Calculated properties

With PBEsol+DMFT, we obtain for NiCuNb (#28) an electronic heat capacity coefficient of 13.281 mJ/(mol K²).

Calculations on AuFeZr₂ (#123) with r2SCAN yield an E_hull of 74 meV atom⁻¹, a cohesive energy of the solid of 5.19 eV/atom, a density of states at the Fermi level of 0.74 per eV per atom, an unrenormalised electronic heat capacity coefficient of 7.00 mJ/(mol K²), a theoretical density of 9.82 g/cm^3 and a heat of formation with spin-orbit effects included of -0.339 eV/atom.

With r2SCAN, we obtain for Pd₃V (#194) an E_hull of 0.0 meV atom⁻¹, a cohesive energy of the solid of 4.53 eV/atom, a density of states at the Fermi level of 0.72 per eV per atom, an unrenormalised electronic heat capacity coefficient of 6.76 mJ/(mol K²) and a theoretical density of 10.58 g/cm^3.

Calculations on a Pd₃Rh(100) slab (#139) (5.8 Å film) with PBEsol+DMFT yield an electronic heat capacity coefficient of 32.308 mJ/(mol K²).

Calculations on a Ni₂Pt(001) slab (#63) (9.2 Å film) with PBEsol+DMFT yield an electronic heat capacity coefficient of 43.26 mJ/(mol K²).

Calculations on Sc2MoGa3 (R-3m) with PBEsol+DMFT yield an electronic heat capacity coefficient of 13.608 mJ/(mol K²).

Calculations on Ga₂ScBa (#123) with r2SCAN yield an E_hull of 87 meV atom⁻¹, a cohesive energy of the solid of 3.43 eV/atom, a density of states at the Fermi level of 0.69 per eV per atom, an unrenormalised electronic heat capacity coefficient of 6.48 mJ/(mol K²) and a theoretical density of 5.33 g/cm^3.

With r2SCAN, we obtain for Ag₇Te₂S₂ (#12) an E_hull of 95 meV atom⁻¹, a cohesive energy of the solid of 2.79 eV/atom, a density of states at the Fermi level of 0.41 per eV per atom, an unrenormalised electronic heat capacity coefficient of 10.7 mJ/(mol K²), a theoretical density of 7.03 g/cm^3 and a heat of formation with spin-orbit effects included of -0.013 eV/atom.

With r2SCAN, we obtain for a-Mo–Ti–Nb (72 at.% Mo, 16 at.% Ti and 12 at.% Nb) (remark: a learned potential made the glass; some cells are partly ordered) a density of states at the Fermi level of 0.90 per eV per atom and an unrenormalized Sommerfeld coefficient γ of 2.5 ×10⁻⁴ k_B/K per atom.

Calculations on Cr₂Ti₂N₃ (#69) with PBEsol+DMFT yield an electronic heat capacity coefficient of 26.628 mJ/(mol K²).

With r2SCAN, we obtain for Zn₄Pd₅Mo (#123) an E_hull of 48 meV atom⁻¹, a cohesive energy of the solid of 3.66 eV/atom, a density of states at the Fermi level of 0.30 per eV per atom, an unrenormalised electronic heat capacity coefficient of 7.2 mJ/(mol K²) and a theoretical density of 10.47 g/cm^3.

Calculations on RhIrGa4 (I41/amd) with r2SCAN yield an E_hull of 92 meV atom⁻¹, a cohesive energy of the solid of 4.44 eV/atom, a density of states at the Fermi level of 0.46 per eV per atom, an unrenormalised electronic heat capacity coefficient of 6.54 mJ/(mol K²), a theoretical density of 9.47 g/cm^3 and a heat of formation with spin-orbit effects included of -0.448 eV/atom.

With r2SCAN, we obtain for GaPtLi₂ (#216) a vibrational entropy at 50 K of 13.6 J/(mol K), a vibrational entropy at 100 K of 38.4 J/(mol K), a vibrational entropy at 200 K of 81.6 J/(mol K), a vibrational entropy at 298 K of 114.4 J/(mol K), a vibrational entropy at 600 K of 178.8 J/(mol K) and a vibrational entropy at 1000 K of 228.8 J/(mol K).

With r2SCAN, we obtain for dhcp cobalt (Co) an E_hull of 23 meV atom⁻¹, a cohesive energy of the solid of 4.71 eV/atom, a density of states at the Fermi level of 0.63 per eV per atom, an unrenormalised electronic heat capacity coefficient of 1.49 mJ/(mol K²) and a theoretical density of 9.16 g/cm^3. Experiment gives Co (hcp, P63/mmc) a cohesive energy of 4.39 eV per atom. Experiment gives Co (phase not stated) a Sommerfeld coefficient of 5 mJ/(mol K²) (2 to 18 K). Experiment gives Co (α, hexagonal, P63/mmc) a density of 8.9 g/cm³.

With r2SCAN, we obtain for La2RhPt3Al4 (P-4m2) an E_hull of 25 meV atom⁻¹, a cohesive energy of the solid of 5.63 eV/atom, a density of states at the Fermi level of 0.64 per eV per atom, an unrenormalised electronic heat capacity coefficient of 15.0 mJ/(mol K²), a theoretical density of 9.27 g/cm^3 and a heat of formation with spin-orbit effects included of -1.158 eV/atom.

With r2SCAN, we obtain for RhPtZnAl (P4mm) an E_hull of 36 meV atom⁻¹, a cohesive energy of the solid of 4.91 eV/atom, a density of states at the Fermi level of 0.28 per eV per atom, an unrenormalised electronic heat capacity coefficient of 2.60 mJ/(mol K²), a theoretical density of 11.84 g/cm^3 and a heat of formation with spin-orbit effects included of -0.848 eV/atom.